DFT results

In7NP3As3 (R3m) by r2SCAN -> volume of the conventional unit cell (hexagonal axes) 1065 Å³, number of atoms in the cell 42
LaCoP3 (C2/m) by MACE-MPA-0 (machine-learned potential) -> volume of the conventional unit cell 422.1 Å³, number of formula units Z 4
AgSbH4F2 (I4/mmm) by r2SCAN -> volume of the conventional unit cell 235.9 Å³, number of formula units Z 2, volume per atom 14.74 Å³
ordered Ga2Si1.5Ge0.5O7 (R-3m) by MACE-MPA-0 (machine-learned potential) -> volume of the conventional unit cell (hexagonal axes, 66 atoms) 614.5 Å³
MgZnSi (P4/nmm) by r2SCAN -> volume of the conventional unit cell 103.7 Å³, number of atoms in the cell 6
Ba4HgPb2 (R-3m) by r2SCAN -> volume of the conventional unit cell (hexagonal axes, Z = 3) 915.5 Å³
PdAgSn (P4/nmm) by SOGGA -> volume of the conventional unit cell (6 atoms) 107.8 Å³
half-Heusler ErNiSb (F-43m) by PET-OMat-S (machine-learned potential) -> volume of the conventional unit cell 251.1 Å³, number of formula units Z 4
Sr2H3NO6 (P-62m) by PBE+D3 -> volume of the conventional unit cell (Z = 1) 135.7 Å³
Lu2TaNbO8 (P2) by r²SCAN+D3(BJ) -> volume of the conventional unit cell 140.4 Å³, number of formula units Z 1, volume per atom 11.70 Å³
TiRu3 (P63/mmc) by AM05 -> volume of the conventional unit cell 109.2 Å³, number of atoms in the cell 8
ZrMo4VN6 (R3) by vdW-DF2 -> volume of the conventional unit cell (hexagonal axes) 392.7 Å³, number of atoms in the cell 36
NbSi (Pnma) by PBEsol -> volume of the conventional unit cell 121.1 Å³, number of formula units Z 4, volume per atom 15.14 Å³
TiV2WSi2 (Pm) by r2SCAN -> volume of the conventional unit cell 83.37 Å³, number of formula units Z 1
Rh2CoAl3 (Cmmm) by r2SCAN -> volume of the conventional unit cell (Z = 2) 151.2 Å³
CsLi3(NO3)4 (R32) by r2SCAN -> volume of the conventional unit cell (hexagonal axes) 735.6 Å³, number of formula units Z 3, volume per atom 12.26 Å³
MgCd2ZnS4 (I-4) by r2SCAN -> volume of the conventional unit cell 369.6 Å³, number of formula units Z 2, volume per atom 23.10 Å³
Hf2CuGe (P4/mmm) by HSE06 -> volume of the conventional unit cell (4 atoms) 70.03 Å³
NaAu (Fd-3m) by AM05+SOC -> volume of the conventional unit cell (16 atoms) 309.8 Å³, volume per atom 19.36 Å³
BaRh2Sn (R-3m) by r2SCAN -> volume of the conventional unit cell (hexagonal axes) 304.0 Å³, number of formula units Z 3
CaPdSn6 (P4/mmm) by revTPSS -> volume of the conventional unit cell (Z = 1) 217.9 Å³
LaRuGa5 (P4/mmm) by WC -> volume of the conventional unit cell 133.9 Å³, number of formula units Z 1
ordered Hf0.5Ti1.5Sn (Amm2) by r2SCAN -> volume of the conventional unit cell (12 atoms) 229.9 Å³
WCu3Al4 (Cmmm) by r²SCAN+SOC -> volume of the conventional unit cell (Z = 2) 216.0 Å³, volume per atom 13.50 Å³
SrPbMgH6 (P3m1) by HSE06 -> volume of the conventional unit cell 111.7 Å³, number of formula units Z 1
hexagonal diamond Si by Tersoff (force field) -> volume of the conventional unit cell (4 atoms) 80.14 Å³, volume per atom 20.04 Å³
ZrVSi4 (P2) by r2SCAN -> volume of the conventional unit cell (18 atoms) 262.5 Å³
ordered MoS0.75SeTe0.25 (Cm) by PET-MAD-S 1.6+D3(BJ) (machine-learned potential) -> volume of the conventional unit cell (24 atoms) 484.6 Å³
La8IrSe4S3 (R-3m) by r²SCAN+rVV10 -> volume of the conventional unit cell (hexagonal axes, 48 atoms) 1300 Å³
HfMoGe (Pnma) by SevenNet-0 (machine-learned potential) -> volume of the conventional unit cell 208.2 Å³, number of atoms in the cell 12
Ag2CdO4 (I41/amd) by r2SCAN -> volume of the conventional unit cell (Z = 4) 402.9 Å³
EuZn2P2 (P-3m1) by LAK -> volume of the conventional unit cell (Z = 1) 102.6 Å³, volume per atom 20.51 Å³